Computed values

compound  symmetry  system  measured  method  result
HfO₂ (hafnium oxide)  Pca2₁, no. 29  shear strain of +2.4% between the [100] and [010] directions  HfO2 (orthorhombic ferroelectric, Pca21): static permittivity 30 (approximate value, polycrystalline film)  r2SCAN  static dielectric constant 21.8
NaTbO₂  I4₁/amd, no. 141  electrons in the conduction band  -  r2SCAN with spin–orbit coupling  highest power factor over relaxation time (300 K) 5.6 ×10¹⁰ W/(m K² s); highest power factor over relaxation time (600 K) 17 ×10¹⁰ W/(m K² s); highest power factor over relaxation time (900 K) 32 ×10¹⁰ W/(m K² s)
C16H10AgClN2O4  Pc  (10-2) surface, ending in H over H and C, from the bulk band edges  -  HSE06  surface electron affinity 3.33 eV
CaNi6Cu6  Immm  -  -  r2SCAN  theoretical band gap 0.00 eV
Ca₃V₂O₈ (calcium orthovanadate)  C2/m, no. 12  -  -  HSE06  magnetic moment 0.00 μB per atom
Cs₃RbPd₂Te₄  C2, no. 5  -  -  PBEsol  lowest optical phonon at the zone centre (negative if imaginary) 34.74 cm⁻¹
Hf5ZrZn4  P4/mmm  -  -  r2SCAN  states at the Fermi level 0.47 per eV per atom
Li₁₆BeFe₈B₇O₃₂  C2, no. 5  -  -  HSE06  volume 9.4 Å³ per atom